Calculated properties

PBEsol predicts that Pb6CdSnSe8 in No. 10 has a cell volume of 437.2 Å³, a number of formula units Z of 1 and a volume per atom of 27.33 Å³.
r²SCAN gives WRu4 in I4/m a cell volume of 140.2 Å³, a number of atoms in the cell of 10 and a volume per atom of 14.02 Å³.
PBE gives Pb6S3SeTe2 in No. 12 a cell volume of 725.0 Å³ and a number of formula units Z of 2.
rVV10 predicts that ZrCu in Pm-3m has a cell volume of 35.36 Å³ and a number of formula units Z of 1.
PBE predicts that trigonal Se in P3121 (remark: doubtful) has a cell volume (3 atoms) of 86.89 Å³.
PBE gives Ag in Fm-3m a cell volume of 71.24 Å³ and a number of atoms in the cell of 4.
PBEsol predicts that LaRh2Ga2 in No. 129 has a cell volume (10 atoms) of 184.0 Å³.
r²SCAN predicts that Hf2CSe in R3m has a cell volume (hexagonal axes) of 189.8 Å³ and a number of formula units Z of 3.
revPBE predicts that ZrTi2HfN4 in No. 99 has a cell volume of 88.84 Å³ and a number of formula units Z of 1.
PBEsol predicts that CoCuSn4 in No. 123 has a cell volume (6 atoms) of 121.5 Å³.
LDA predicts that CoBiS in No. 31 has a cell volume (Z = 2) of 104.4 Å³.
r²SCAN predicts that TaNi2B4 in No. 71 has a cell volume of 120.0 Å³, a number of atoms in the cell of 14 and a volume per atom of 8.570 Å³.
PBE predicts that MnPdPtNi in No. 47 has a cell volume (Z = 1) of 55.57 Å³.
PET-OMat-S (machine-learned potential) predicts that InGa2AlSb4 in No. 8 has a cell volume (16 atoms) of 506.9 Å³ and a volume per atom of 31.68 Å³.
r²SCAN gives ordered In2S1.5Se1.5 in No. 155 a cell volume (hexagonal axes, 30 atoms) of 721.1 Å³.
PBEsol gives Mn2GeO4 in No. 122 a cell volume (Z = 4) of 357.6 Å³.
HSE06 predicts that Ba2MgTeO6 in No. 225 has a cell volume of 534.3 Å³ and a number of formula units Z of 4.
PBEsol predicts that K2Al2Se3Te in No. 5 has a cell volume of 479.6 Å³ and a number of formula units Z of 2.
r²SCAN predicts that Na4CuO2I2 in Ibam has a cell volume of 856.4 Å³ and a number of atoms in the cell of 36.
PBE predicts that Na2Be4(B2O5)(BO3)2 in No. 1 has a cell volume of 1662 Å³ and a number of atoms in the cell of 168.
PBEsol predicts that Rb2CsKAg4Te4 in No. 12 has a cell volume (24 atoms) of 805.1 Å³.
HISS predicts that ZrTaRh2 in No. 123 has a cell volume (4 atoms) of 67.03 Å³.
PBE+D3(BJ) gives CuAu-ordered InGaP2 a cell volume of 92.50 Å³ and a number of formula units Z of 1.
BLYP+D3(BJ) gives Ga7P3Sb4 in No. 160 a cell volume (hexagonal axes) of 1070 Å³ and a number of atoms in the cell of 42.
PBEsol gives Sr3Ca4 in No. 139 a cell volume (14 atoms) of 630.1 Å³.
r²SCAN gives Rb2LaPrO4 in No. 10 a cell volume of 156.3 Å³ and a number of atoms in the cell of 8.
PET-MAD-S 1.6 (machine-learned potential) predicts that VMoP2 in No. 156 has a cell volume of 221.3 Å³, a number of formula units Z of 4 and a volume per atom of 13.83 Å³.
GAM gives CsBe4P3 in No. 123 a cell volume of 135.2 Å³ and a number of formula units Z of 1.
r²SCAN gives Ta8Ag in No. 139 a cell volume of 322.9 Å³ and a number of formula units Z of 2.
r²SCAN predicts that Rb4NaNp3O12 in Im-3m has a cell volume (40 atoms) of 648.8 Å³.
HSE06 gives In2SnO5 in Cmcm a cell volume of 449.9 Å³ and a number of formula units Z of 4.
PBEsol gives AgSn2InTe4 in No. 10 a cell volume (Z = 1) of 226.6 Å³.